Simulation summary

Calculations on Sb-121 Moessbauer spectrometry of CdSnSbAs in Cc with r2SCAN+rVV10 yield a Mössbauer quadrupole coupling of antimony of 10.93 mm/s, a Sb-site Vzz of -24.9 ×10²¹ V/m² and an asymmetry parameter of the electric field gradient at Sb of 0.66.